{"compound": "BaPbTa2O6", "space_group": "P4/mmm", "method": "MACE-MPA-0 (machine-learned potential)", "cell volume V [Å³]": 139.7, "number of atoms in the cell": 10, "volume per atom [Å³]": 13.97}
{"compound": "Zn10Ge4Si5P16Te4", "space_group": "I-4", "method": "r2SCANh", "volume of the conventional unit cell [Å³]": 1627, "number of formula units Z": 2, "volume per atom [Å³]": 20.86}